LDA predicts that Cu (Fm-3m) has a volume of the conventional unit cell (4 atoms) of 43.80 Å³.
r2SCAN gives zirconium trihydride (ZrH3) (P63/mmc) a volume of the conventional unit cell (8 atoms) of 56.48 Å³.
r2SCAN gives HfMoC (R3m) a volume of the conventional unit cell (hexagonal axes, Z = 3) of 127.6 Å³.
r2SCAN predicts that LiSn2P2 (P-3m1) has a volume of the conventional unit cell (5 atoms) of 115.1 Å³.
MACE-MPA-0 (machine-learned potential) gives BaTaO3 (Pm-3m) a volume of the conventional unit cell (Z = 1) of 70.66 Å³.
GFN1-xTB (tight binding) predicts that AlB3P4 (P-43m) has a volume of the conventional unit cell of 114.7 Å³ and a number of atoms in the cell of 8.
EAM (force field) gives D0c Pt3Al (remark: doubtful) a volume of the conventional unit cell of 240.2 Å³ and a number of atoms in the cell of 16.
r²SCAN+rVV10 predicts that Ta3Mo2C4 (R-3m) has a volume of the conventional unit cell (hexagonal axes) of 310.5 Å³ and a number of atoms in the cell of 27.
r²SCAN+rVV10 predicts that NbNBr2 (P21/m) has a volume of the conventional unit cell of 184.7 Å³, a number of formula units Z of 2 and a volume per atom of 23.09 Å³.
LAK predicts that SrIr2Ge2 (I4/mmm) has a volume of the conventional unit cell of 196.6 Å³, a number of formula units Z of 2 and a volume per atom of 19.66 Å³.
HSE06+D3 gives La2SiBr2 (R-3m) a volume of the conventional unit cell (hexagonal axes) of 506.5 Å³ and a number of atoms in the cell of 15.
r2SCAN predicts that Y3MgPd8 (R3m) has a volume of the conventional unit cell (hexagonal axes, Z = 3) of 657.4 Å³.
r²SCAN+rVV10 predicts that Th3ON2Te2 (P-4m2) has a volume of the conventional unit cell of 353.8 Å³ and a number of atoms in the cell of 16.
r2SCAN predicts that CoRhNi4Zn2C2 (I4/mmm) has a volume of the conventional unit cell (Z = 2) of 215.2 Å³.
PBE predicts that BeCo (Pm-3m) has a volume of the conventional unit cell of 17.41 Å³, a number of formula units Z of 1 and a volume per atom of 8.704 Å³.
PBE+D3(BJ) predicts that In2TeSe (R3m) has a volume of the conventional unit cell (hexagonal axes) of 385.4 Å³, a number of formula units Z of 3 and a volume per atom of 32.12 Å³.
r2SCAN gives HfMoO5 (C2/m) a volume of the conventional unit cell of 401.0 Å³, a number of atoms in the cell of 28 and a volume per atom of 14.32 Å³.
r2SCAN gives periclase (magnesium oxide) a volume of the conventional unit cell (Z = 4) of 73.79 Å³ and a volume per atom of 9.224 Å³.
r2SCAN gives NaCl-type lanthanum monosulfide a volume of the conventional unit cell (8 atoms) of 204.5 Å³.
r2SCAN predicts that SrThPd6 (P4/mmm) has a volume of the conventional unit cell (24 atoms) of 444.0 Å³.
r2SCAN predicts that Dy2IrAg (Fm-3m) has a volume of the conventional unit cell (16 atoms) of 339.7 Å³ and a volume per atom of 21.23 Å³.
HSE06 gives AuAl (P213) a volume of the conventional unit cell (8 atoms) of 132.6 Å³.
LDA gives Mg2Pb5S4Se3 (R3m) a volume of the conventional unit cell (hexagonal axes) of 993.9 Å³ and a number of formula units Z of 3.
MACE-MPA-0 (machine-learned potential) gives GaNbO4 (C2/m) a volume of the conventional unit cell (Z = 4) of 312.3 Å³ and a volume per atom of 13.01 Å³.
r2SCAN predicts that TlYO2Cl2 (Pmmn) has a volume of the conventional unit cell (Z = 2) of 242.3 Å³.
PBEsol predicts that rock-salt tin telluride has a volume of the conventional unit cell of 249.1 Å³ and a number of atoms in the cell of 8.
r2SCAN predicts that rock-salt PbTe (Fm-3m) has a volume of the conventional unit cell (Z = 4) of 279.0 Å³ and a volume per atom of 34.88 Å³.
PET-MAD-S 1.6 (machine-learned potential) gives GeSi2N4 (P21/m) a volume of the conventional unit cell of 153.9 Å³ and a number of atoms in the cell of 14.
r2SCAN gives LuPt2Si2 (Fmmm) a volume of the conventional unit cell of 337.0 Å³ and a number of formula units Z of 4.
PBE predicts that ScFeCo2B2 (Cmmm) has a volume of the conventional unit cell of 124.3 Å³ and a number of formula units Z of 2.
r2SCAN gives WV2C2 (R-3m) a volume of the conventional unit cell (hexagonal axes) of 160.9 Å³ and a number of atoms in the cell of 15.
PBE predicts that UPtSb (Imm2) has a volume of the conventional unit cell (Z = 4) of 274.2 Å³.